Computed values

Ag1 La1 O2 (space group P6_3/mmc), hole transport / r2SCAN + SOC / Seebeck coefficient at 900 K and a carrier concentration of 1e+18 cm⁻³: 886 μV/K / Seebeck coefficient at 900 K and a carrier concentration of 1e+19 cm⁻³: 688 μV/K / Seebeck coefficient at 900 K and a carrier concentration of 1e+20 cm⁻³: 490 μV/K / Seebeck coefficient at 900 K and a carrier concentration of 1e+21 cm⁻³: 293 μV/K
wurtzite BeO (space group P63mc), O vacancy / HSE06 (remark: some electrons of v_O(-4) may be the host's own; v_O(-4) has rearranged away from the named sites; v_O(-4) may not be converged; the host may rearrange around v_O(-4)) / metastable (-3/-4) CTL above the VBM: 8.74 eV / metastable (-3/-4) CTL below the CBM: 0.84 eV
C28H10F8S4 (space group P2_1/c) / LDA (remark: doubtful: it includes the strain energy of another functional's geometry) / E_f: -0.26 eV atom⁻¹
Ni2 Rh1 Ti2 (space group P4/mbm) / r²SCAN / unscreened plasma energy of the conduction electrons: 3.50 eV / minimum Drude plasma frequency over polarization directions: 3.32 eV / lowest plasmon energy: 10.76 eV / solar absorptance α_s (opaque): 40 % / fraction of daylight transmitted by a 10-nm-thick film: 17 % / bandwidth of hyperbolic dispersion: 0.00 eV
Al4 Fe2 Sc1 (space group I4/mmm) / r²SCAN / interband ε_2 at 0.5 eV: 44 / interband ε_2 at 0.75 eV: 34 / interband ε_2 at 1 eV: 28 / interband ε_2 at 1.25 eV: 27 / interband ε_2 at 1.5 eV: 21 / interband ε_2 at 2 eV: 18
InGaN2 (space group I-42d), Ga vacancy / HSE06 / (+3/+1) CTL above the VBM: 0.70 eV / (+3/+1) CTL below the CBM: 0.79 eV / (+1/0) CTL above the VBM: 1.49 eV / (+1/0) CTL below the CBM: 0.01 eV
Ga6 Ir7 Zr4 (space group Im-3m) / r²SCAN / volume dependence of the magnetic moment, ∂ln m/∂ln V: 6.94 / bulk modulus of elasticity: 204 GPa
Mo3 Nb1 W4 (space group Pmmm), (011) slab, NbW-terminated, with WMo beneath / r²SCAN / work function φ: 3.80 eV
4H-SiC–a-Si0.7Ti0.3O2 interface / dielectric-dependent PBE0 (remark: a learned potential made the glass) / calculated gate dielectric bandgap: 7.212 eV
N6 Ti1 Zr5 (space group C2/m), point defect Nb_Zr (site 1 of 3), 1 of 15 replaced / PBEsol (remark: doubtful) / energy of substitution: 1.40 eV
ZnN6 (space group P21/c) / HSE06+D3(BJ) / calculated direct band gap: 5.335 eV
Sr5CaSb4 (space group C2/m) / r2SCAN+rVV10 / calculated energy gap: 0.20 eV
rubidium germanide (space group I4_1/acd) / r2SCAN + SOC / valence-band spin splitting: 0.00 meV / linear-in-k valence-band spin-splitting parameter: 0.00 eV Å / spin splitting Δ_CB: 0.00 meV / conduction band spin splitting parameter α_c: 0.00 eV Å
Mn1 Nb1 O6 Zr1 (space group P4_2nm) / r2SCAN+U / T_CW: -30 K
B1 Hf6 P2 (space group P-62m) / r²SCAN / real part ε_1 of the complex permittivity for 633 nm light: 6.3 / imaginary part of the relative permittivity at 633 nm: 32
Ir1 La1 Sn3 (space group Pmn2_1) / r²SCAN / lightness (L*): 76 / CIELAB a* (+ red, − green): 1 / color parameter b*: 0.00 / chroma C*: 1
Ge1 In5 La2 (space group Pbam) / r²SCAN / mean net atomic charge of La from Bader analysis: 1.27 e / mean net atomic charge of In from Bader analysis: -0.33 e / mean net atomic charge of Ge from Bader analysis: -0.89 e
TiS2 (space group P-3m1) / r²SCAN / bulk modulus B_0: 31 GPa [experiment: bulk modulus 45.9 GPa]
NiCr2S4 (space group C2/m), at 600 K / r²SCAN / lattice component of thermal conductivity (κ_l): 3.0 W/(m·K) / κ_lat without phonon-isotope scattering: 3.1 W/(m·K) / polycrystalline lattice thermal conductivity (100 nm grain size): 2.5 W/(m·K) / lattice component of thermal diffusivity: 1.2 mm²/s / ρc_v: 2.49 MJ/(m³ K) / heat-capacity-weighted anharmonic phonon linewidth as a percentage of frequency: 3.4
Hf1 Mg2 Zr1 (space group P4mm) / r²SCAN / bandwidth of hyperbolic dispersion: 0.00 eV / average interband dielectric loss factor ε″ over the 800–2500 nm band: 37
nickel(III) oxide (space group C2/m) / r2SCAN+U / E_f: -0.90 eV atom⁻¹ [experiment: Ni2O3 (phase not stated): formation enthalpy -489.5 kJ/mol]
cubic PbS(100) deposited on orthorhombic RuSb2(101) / r2SCAN+rVV10 with HSE06 band edges / E_v(PbS) - E_v(RuSb2): -0.370 eV / E_c(PbS) - E_c(RuSb2): -0.449 eV
CaPd4AuSn2 (space group R-3m) / r²SCAN / Drude plasma energy ħΩ_p: 5.42 eV / root-mean-square Fermi velocity: 7.63 ×10⁵ m/s / electrical resistivity times electron MFP: 13.2 ×10⁻¹⁶ Ω m² / ω_p,min: 3.65 eV / ω_p,max: 6.12 eV / ρ_0λ along the best axis: 10.4 ×10⁻¹⁶ Ω m²
Al2 Ga6 P5 Sb3 (space group R3m) / r²SCAN / volume: 23.5 Å³ per atom